DFT results

Within r²SCAN, Ba₅Hf₂N₆ (P1̄, #2) is found to have an elastic stiffness C24 of -6.7 GPa, an elastic stiffness C25 of -4.0 GPa, an elastic stiffness C26 of -5.0 GPa, an elastic stiffness C34 of -2.0 GPa, an elastic stiffness C35 of -0.8 GPa and an elastic stiffness C36 of 4.9 GPa.
Li13Si4 (Pbam) was studied in r²SCAN, where its elastic stiffness C11 equals 78.5 GPa, its elastic stiffness C12 equals 18.6 GPa, its elastic stiffness C13 equals 7.3 GPa, its elastic stiffness C22 equals 67.2 GPa, its elastic stiffness C23 equals 5.9 GPa and its elastic stiffness C33 equals 86.9 GPa.
Within r2SCAN+rVV10, C7H9Cl4Hg2NO (P-1) is found to have an elastic stiffness C44 of 7.9 GPa, an elastic stiffness C55 of 4.8 GPa, an elastic stiffness C66 of 4.0 GPa, an elastic stiffness C14 of 1.0 GPa, an elastic stiffness C15 of -1.0 GPa and an elastic stiffness C16 of 1.6 GPa.
KNa₂Ni₂O₄ (P2₁/c, #14) was studied in r2SCAN+U, where its elastic stiffness C46 equals 4.3 GPa.
Within r2SCAN+rVV10, Y₄GaPTe₂ (P2/m, #10) is found to have an elastic stiffness C44 of 57.5 GPa, an elastic stiffness C55 of 55.9 GPa, an elastic stiffness C66 of 44.0 GPa, an elastic stiffness C15 of -18.3 GPa, an elastic stiffness C25 of 22.7 GPa and an elastic stiffness C35 of 0.4 GPa.
Within r2SCAN+U, Cu3TiO4 (P2/m) is found to have an elastic stiffness C46 of 4.0 GPa.
Within r²SCAN, Dy2NiSn6 (Cmmm) is found to have an elastic stiffness C11 of 140 GPa, an elastic stiffness C12 of 37.0 GPa, an elastic stiffness C13 of 60.2 GPa, an elastic stiffness C22 of 110 GPa, an elastic stiffness C23 of 36.6 GPa and an elastic stiffness C33 of 123 GPa.
Within r²SCAN, TaAu₂ (I4/mmm, #139) is found to have an elastic stiffness C11 of 261 GPa, an elastic stiffness C12 of 131 GPa, an elastic stiffness C13 of 156 GPa, an elastic stiffness C33 of 232 GPa, an elastic stiffness C44 of 70.9 GPa and an elastic stiffness C66 of 39.2 GPa.
HoPd₂Ge (Pnma, #62) was studied in r²SCAN, where its elastic stiffness C11 equals 179 GPa, its elastic stiffness C12 equals 106 GPa, its elastic stiffness C13 equals 105 GPa, its elastic stiffness C22 equals 222 GPa, its elastic stiffness C23 equals 93.4 GPa and its elastic stiffness C33 equals 174 GPa.
Within r2SCAN+rVV10, CaY₄Bi₅ (Immm, #71) is found to have an elastic stiffness C11 of 89.1 GPa, an elastic stiffness C12 of 17.3 GPa, an elastic stiffness C13 of 55.6 GPa, an elastic stiffness C22 of 133 GPa, an elastic stiffness C23 of 17.0 GPa and an elastic stiffness C33 of 88.6 GPa.
HfGeTe (P4/nmm, #129) was studied in r2SCAN+rVV10, where its elastic stiffness C11 equals 184 GPa, its elastic stiffness C12 equals 45.8 GPa, its elastic stiffness C13 equals 25.4 GPa, its elastic stiffness C33 equals 35.8 GPa, its elastic stiffness C44 equals 32.1 GPa and its elastic stiffness C66 equals 81.1 GPa.
Within r²SCAN, Mg₂Pd₃Cu₃ (Pmmm, #47) is found to have an elastic stiffness C11 of 182 GPa, an elastic stiffness C12 of 94.2 GPa, an elastic stiffness C13 of 117 GPa, an elastic stiffness C22 of 189 GPa, an elastic stiffness C23 of 114 GPa and an elastic stiffness C33 of 154 GPa.
Within r2SCAN+rVV10, KEuGeS₄ (P2₁, #4) is found to have an elastic stiffness C46 of 0.1 GPa.
Pd₄InBi (C2/m, #12) was studied in r²SCAN, where its elastic stiffness C46 equals -8.8 GPa.
Y₈Ag₂In (C2/m, #12) was studied in r²SCAN, where its elastic stiffness C44 equals 37.1 GPa, its elastic stiffness C55 equals 13.7 GPa, its elastic stiffness C66 equals 31.6 GPa, its elastic stiffness C15 equals -2.8 GPa, its elastic stiffness C25 equals -3.5 GPa and its elastic stiffness C35 equals 1.8 GPa.
C12H9CdN3O4 (P-1) was studied in r2SCAN+rVV10, where its elastic stiffness C45 equals -0.2 GPa, its elastic stiffness C46 equals -1.3 GPa and its elastic stiffness C56 equals 0.6 GPa.
Within r²SCAN, AgH₂As₃O₉ (P1̄, #2) is found to have an elastic stiffness C11 of 122 GPa, an elastic stiffness C12 of 23.3 GPa, an elastic stiffness C13 of 30.0 GPa, an elastic stiffness C22 of 80.8 GPa, an elastic stiffness C23 of 19.6 GPa and an elastic stiffness C33 of 63.3 GPa.
Within r2SCAN+U, CaMnB₂O₅ (P2₁/c, #14) is found to have an elastic stiffness C44 of 29.5 GPa, an elastic stiffness C55 of 62.3 GPa, an elastic stiffness C66 of 42.6 GPa, an elastic stiffness C15 of 18.5 GPa, an elastic stiffness C25 of 5.9 GPa and an elastic stiffness C35 of 22.3 GPa.
BaDy₂CoO₅ (Immm, #71) was studied in r2SCAN+U, where its elastic stiffness C44 equals 49.1 GPa, its elastic stiffness C55 equals 97.1 GPa and its elastic stiffness C66 equals 44.6 GPa.
Within r²SCAN, TaNbW2B4 (Pmm2) is found to have an elastic stiffness C44 of 247 GPa, an elastic stiffness C55 of 202 GPa and an elastic stiffness C66 of 264 GPa.
Within r²SCAN, V₂FePt₃ (Cmmm, #65) is found to have an elastic stiffness C11 of 306 GPa, an elastic stiffness C12 of 185 GPa, an elastic stiffness C13 of 146 GPa, an elastic stiffness C22 of 288 GPa, an elastic stiffness C23 of 148 GPa and an elastic stiffness C33 of 363 GPa.
Within r²SCAN, Ca₂Pd₅Zn₄ (Fmmm, #69) is found to have an elastic stiffness C11 of 151 GPa, an elastic stiffness C12 of 52.0 GPa, an elastic stiffness C13 of 77.1 GPa, an elastic stiffness C22 of 112 GPa, an elastic stiffness C23 of 70.6 GPa and an elastic stiffness C33 of 150 GPa.
La₃TiIn₁₂ (P4/mmm, #123) was studied in r²SCAN, where its elastic stiffness C11 equals 87.6 GPa, its elastic stiffness C12 equals 35.4 GPa, its elastic stiffness C13 equals 41.2 GPa, its elastic stiffness C33 equals 87.2 GPa, its elastic stiffness C44 equals 31.6 GPa and its elastic stiffness C66 equals 27.9 GPa.
Ru₂FeAl (Fm3̄m, #225) was studied in r²SCAN, where its elastic stiffness C11 equals 363 GPa, its elastic stiffness C12 equals 166 GPa and its elastic stiffness C44 equals 157 GPa.
HfCuGa (P6₃/mmc, #194) was studied in r²SCAN, where its elastic stiffness C11 equals 260 GPa, its elastic stiffness C12 equals 85.4 GPa, its elastic stiffness C13 equals 99.4 GPa, its elastic stiffness C33 equals 189 GPa and its elastic stiffness C44 equals 89.7 GPa.
Y₆N₃SeS₂ (C2/m, #12) was studied in r²SCAN, where its elastic stiffness C11 equals 254 GPa, its elastic stiffness C12 equals 53.9 GPa, its elastic stiffness C13 equals 56.6 GPa, its elastic stiffness C22 equals 225 GPa, its elastic stiffness C23 equals 87.8 GPa and its elastic stiffness C33 equals 221 GPa.
Within r²SCAN, hafnium tetrafluoride (C2/c, #15) is found to have an elastic stiffness C46 of -2.7 GPa.
PN₄H₈I (P4/nbm, #125) was studied in r2SCAN+rVV10, where its elastic stiffness C11 equals 38.7 GPa, its elastic stiffness C12 equals 8.9 GPa, its elastic stiffness C13 equals 8.9 GPa, its elastic stiffness C33 equals 11.0 GPa, its elastic stiffness C44 equals 2.8 GPa and its elastic stiffness C66 equals 4.2 GPa.
Within r²SCAN, Y2PdS (Cmcm) is found to have an elastic stiffness C44 of 48.3 GPa, an elastic stiffness C55 of 72.8 GPa and an elastic stiffness C66 of 31.4 GPa.
Within r2SCAN+rVV10, Cu₂ScSb₂O₄Se₂ (I4/mmm, #139) is found to have an elastic stiffness C11 of 175 GPa, an elastic stiffness C12 of 102 GPa, an elastic stiffness C13 of 34.7 GPa, an elastic stiffness C33 of 103 GPa, an elastic stiffness C44 of 40.6 GPa and an elastic stiffness C66 of 95.9 GPa.
Zr₂TiSe₄ (C2/m, #12) was studied in r²SCAN, where its elastic stiffness C46 equals 12.5 GPa.
Sr₂MgGa₄Ge₃ (P4̄m2, #115) was studied in r²SCAN (remark: elastically unstable), where its elastic stiffness C11 equals 49.3 GPa, its elastic stiffness C12 equals 47.6 GPa, its elastic stiffness C13 equals 48.9 GPa, its elastic stiffness C33 equals 54.1 GPa, its elastic stiffness C44 equals -2.7 GPa and its elastic stiffness C66 equals 19.6 GPa.